DFT results

Sc4TiCu5 [P4/mmm] by DFT-r2SCAN -> convex hull distance ΔE_hull 24 meV atom⁻¹, E_coh 4.25 eV/atom, DOS at EF 0.63 per eV per atom, unrenormalised electronic heat capacity coefficient 14.9 mJ/(mol K²), calculated density 5.52 g/cc
ScTi2NbN4 [P2/m] by DFT-r2SCAN -> convex hull distance ΔE_hull 97 meV atom⁻¹, E_coh 6.68 eV/atom, DOS at EF 0.38 per eV per atom, unrenormalised electronic heat capacity coefficient 7.20 mJ/(mol K²), calculated density 5.91 g/cc